r²SCAN gives Hf4Fe3Ru (space group P4/mmm) a distance between the nearest hafnium and iron atoms of 2.72 angstrom and a distance between the nearest hafnium and ruthenium atoms of 2.78 angstrom.
r²SCAN gives Sr3Ga2 (space group P4/mbm) a Ga–Ga nearest-neighbor distance of 2.48 angstrom and a distance between the nearest strontium and gallium atoms of 3.42 angstrom.
r²SCAN gives Cs2LiYF6 (space group Fm-3m) a distance between the nearest yttrium and fluorine atoms of 2.19 angstrom, a distance between the nearest lithium and fluorine atoms of 2.21 angstrom and a distance between the nearest cesium and fluorine atoms of 3.11 angstrom.
r2SCAN+U gives Sc3TiO6 (space group P-1) a distance between the nearest titanium and oxygen atoms of 1.99 angstrom and a distance between the nearest scandium and oxygen atoms of 2.04 angstrom.